Computed values

formula  symmetry  system  experimental value  method  result
AcAgF₄  #123  -  -  r2SCAN meta-GGA  formation energy -3.35 eV/atom
BaCu4TiO(PO4)4  P4212  -  -  r2SCAN+U  modulus of the copper nuclear quadrupole coupling e²Qq/h 68.9 MHz; highest-frequency Cu NQR line 34.5 MHz; main component Vzz of the EFG tensor at Ti 0.075 ×10²¹ V/m²; asymmetry parameter of the electric field gradient at Ti 0.00; modulus of the titanium nuclear quadrupole coupling e²Qq/h 0.447 MHz; highest-frequency Ti NQR line 0.096 MHz
Fr₂TlYF₆  #225  -  -  r2SCAN shifted to the HSE06 gap  long-wavelength refractive index 1.62; high-frequency dielectric constant ε∞ 2.61; refractive index n (λ = 589 nm) 1.63; constringence 47; photon energy at which the direct absorption coefficient reaches 1 μm⁻¹ 6.24 eV; computed excess of the optical onset over the energy gap 0.30 eV
tetragonal perovskite BiCoO₃  -  -  ordered moment = 3.24 μB (tetragonal, for Co)  HSE06 hybrid DFT  largest sphere-integrated Co moment magnitude 2.80 Bohr magnetons; largest sphere-integrated O moment magnitude 0.37 Bohr magnetons
PdSi₃P₂  #1  -  -  r2SCAN meta-GGA  highest electromechanical coupling k² in the thickness-shear mode 0.7 %; largest effective transverse piezoelectric coefficient of a clamped film 0.34 C/m²; maximum piezoelectric energy-harvesting figure of merit (FOM) 0.55 GPa
SrNi₆Ge₄  #187  -  -  r2SCAN meta-GGA  ε1 at 633 nm -3.2; imaginary relative permittivity (2nk) at 633 nm 19
NaNpF₅  #15  -  -  r2SCAN meta-GGA  saturation magnetisation μ_0M_s 0.28 T
Na₂CdGeS₄  #7  spin polarization neglected  -  r2SCAN+rVV10  computed direct gap Eg^dir 2.88 eV
In₂NP  #156  biaxial ε∥ = +1.5%, (0001) plane  -  LAK  V/N 21.6 A^3/atom
Ti₂O₃  #206  -  -  PBEsol+SOC  average DOS within approximately ±0.4 eV of the Fermi level 0.724 states/eV per atom; highest spin moment of any atom 0.907 Bohr magnetons; maximum absolute local orbital moment 0.017 Bohr magnetons
TiRu7  P-6m2  -  -  HSE06 hybrid DFT  computed bandgap energy 0.00 eV
Ac₄AuS₇  #12  -  -  r2SCAN+rVV10  ε1 at 633 nm 6.4; imaginary relative permittivity (2nk) at 633 nm 0.46